DFT results

Compound	Symmetry	Method	Remark	Result
Pb3Bi2S6	Cmcm	SCAN	-	volume of the unit cell (Z = 4) 1149 Å³
Rb2MgCl2Br2	I4/mmm	GGA-PBEsol	-	volume of the unit cell (Z = 2) 420.4 Å³
ZnGe₂Se₃	P3m1	r2SCAN+rVV10	-	volume of the unit cell 140.5 Å³; number of formula units Z 1; volume per atom 23.42 Å³
Ga₂Ru₅Hf₂	Cmcm	r²SCAN	-	volume of the unit cell (Z = 4) 540.0 Å³; volume per atom 15.00 Å³
Ga₂Hg₄Te₆IBr	P1	r2SCAN+rVV10	-	volume of the unit cell 470.7 Å³; number of formula units Z 1; volume per atom 33.62 Å³
yttrium oxychloride	P4/nmm	SevenNet-0 (machine-learned potential)	-	volume of the unit cell (Z = 2) 104.2 Å³
Cd₂BeTe₃	P3m1	r²SCAN	-	volume of the unit cell 371.3 Å³; number of atoms in the cell 12; volume per atom 30.94 Å³
Sc₃As₂Se	Immm	r2SCAN+SOC	-	volume of the unit cell (Z = 2) 245.4 Å³; volume per atom 20.45 Å³
Al₄CoNi₂	R3̄m	GGA-PBEsol	-	volume of the unit cell (hexagonal axes) 300.7 Å³; number of formula units Z 3
Ga₅P₂As₃	Imm2	GGA-PBEsol	-	volume of the unit cell (20 atoms) 431.8 Å³
NbTaSe	Imma	rVV10	-	volume of the unit cell 474.5 Å³; number of atoms in the cell 24
Y3ZrO6	R-3	r2SCAN+rVV10	-	volume of the unit cell (hexagonal axes) 863.4 Å³; number of formula units Z 6
TaS₂F	Imma	GGA-PBEsol	-	volume of the unit cell 365.7 Å³; number of atoms in the cell 16
CrBa₃O₅	I4/mcm	r2SCAN+U	-	volume of the unit cell (36 atoms) 622.1 Å³; volume per atom 17.28 Å³
Ta2Se5	C2/c	GGA-PBEsol	-	volume of the unit cell 650.7 Å³; number of atoms in the cell 28
Sc6MgAl3	P21/m	r²SCAN	-	volume of the unit cell 422.6 Å³; number of atoms in the cell 20
Nb₇Ti	P4/mmm	GGA-PBEsol	-	volume of the unit cell (Z = 1) 138.9 Å³; volume per atom 17.37 Å³
PdNiGe2	Pmn21	GGA-PBEsol	-	volume of the unit cell 116.8 Å³; number of formula units Z 2
Ca2IrMnO6	P21/c	PBE+U	-	volume of the unit cell (20 atoms) 236.8 Å³; volume per atom 11.84 Å³
SnSiO4	Cmmm	GGA-PBE	-	volume of the unit cell 122.6 Å³; number of formula units Z 2
HfZrO4	I41md	CHGNet 0.3.0 (machine-learned potential)	-	volume of the unit cell (24 atoms) 312.4 Å³
Sn₃Pt₂	P2₁/m	MACE-MPA-0 (machine-learned potential)	-	volume of the unit cell 232.5 Å³; number of atoms in the cell 10
K2NiF4-type calcium orthogermanate	I4/mmm	MACE-MPA-0 (machine-learned potential)	-	volume of the unit cell (Z = 2) 169.8 Å³
Fe11Si5	Pm-3m	HISS	doubtful	volume of the unit cell (Z = 1) 195.2 Å³
Ruddlesden-Popper HfSr₂O₄	I4/mmm	optB88-vdW	-	volume of the unit cell 214.2 Å³; number of atoms in the cell 14; volume per atom 15.30 Å³
ZnBi₂Te₄	C2	r2SCAN+D4	-	volume of the unit cell (Z = 2) 473.8 Å³
Pt4GeSe5	R-3m	HSE	-	volume of the unit cell (hexagonal axes, 30 atoms) 550.7 Å³
Fe2AlS2	I4/mmm	MS-PBEl	-	volume of the unit cell (10 atoms) 156.2 Å³
Ag4C2SO5	Pm	HSEsol	-	volume of the unit cell (Z = 1) 169.6 Å³
YSeCl	Pmmn	rev-vdW-DF2	-	volume of the unit cell (Z = 2) 170.6 Å³
tantalum disilicide	I4/mmm	PET-MAD-S 1.6 (machine-learned potential)	-	volume of the unit cell 85.84 Å³; number of formula units Z 2
Cs	Fm-3m	GGA-PBEsol	-	volume of the unit cell 436.2 Å³; number of atoms in the cell 4; volume per atom 109.0 Å³